Computed values

With PBE+D3, we obtain for an atomically thin sheet of gallium telluride (GaTe) a calculated smallest direct gap of 1.758 eV.